Q: What does HSEsol give for GaVF6 (R-3)?
A: The volume of the conventional unit cell (hexagonal axes) is 292.8 Å³ and the number of formula units Z is 3.

Task: estimate the MACE-MPA-0+D3(BJ) (machine-learned potential) result for brownmillerite-type Sr2In2O5.
Answer: cell volume V 568.8 Å³ and number of formula units Z 4

Q: What does DFT (r2SCAN) give for KAlS2 (I-42d)?
A: The cell volume (16 atoms) is 400.6 Å³.

Q: What does DFT (r2SCAN) give for AgAuZnGa (F-43m)?
A: The unit cell volume is 257.8 Å³ and the number of formula units Z is 4.

Task: estimate the DFT-LDA result for LiNbO2 (lithium niobite) (P63/mmc).
Answer: volume of the conventional unit cell (Z = 2) 73.65 Å³

Q: What does DFT (r2SCAN) give for La2Co3Te (R-3m)?
A: The volume of the conventional unit cell (hexagonal axes, 18 atoms) is 447.5 Å³.

Q: What does MS-PBEl give for NbNi3 (Pmmn)?
A: The unit cell volume is 96.01 Å³ and the number of formula units Z is 2.

Q: What does DFT (r2SCAN) give for Sc2GaS (Cmcm)?
A: The conventional cell volume is 299.4 Å³ and the number of atoms in the cell is 16.

Task: estimate the DFT (r2SCAN) result for InAsO4 (I41/amd).
Answer: conventional cell volume (24 atoms) 292.0 Å³ and volume per atom 12.16 Å³

Q: What does DFT (r2SCAN) give for CaMgPt (Pnma)?
A: The unit cell volume is 259.6 Å³, the number of formula units Z is 4 and the volume per atom is 21.63 Å³.

Task: estimate the hybrid DFT (HSE06) result for La4Cu3Ge (Pmm2).
Answer: conventional cell volume 208.4 Å³ and number of formula units Z 1

Q: What does DFT (r2SCAN) give for Ti2Mo5Co (Pmmm)?
A: The cell volume V (Z = 1) is 120.5 Å³.